[r²SCAN+rVV10] Rb4AmO4 (C2/m): unit cell volume (18 atoms) = 503.5 Å³
[HSE06] CsAlCl4 (Pnma): unit cell volume (Z = 4) = 831.0 Å³
[PET-OMat-S (machine-learned potential)] KSbSe2 (#13): unit cell volume = 554.9 Å³, number of formula units Z = 4
[r²SCAN+rVV10] AuCo2Nb (#225): unit cell volume = 224.2 Å³, number of formula units Z = 4
[PBEsol] cubic vacancy-ordered double perovskite Rb2TeI6: unit cell volume = 1527 Å³, number of formula units Z = 4
[PET-OMat-S (machine-learned potential)] FeLaO3 (#74): unit cell volume = 250.5 Å³, number of formula units Z = 4
[PET-OMat-S (machine-learned potential)] Co2VSi2 (I4/mmm): unit cell volume = 125.1 Å³, number of atoms in the cell = 10
[r2SCAN] ZrAu5Al2 (P4/mmm): unit cell volume = 138.8 Å³, number of atoms in the cell = 8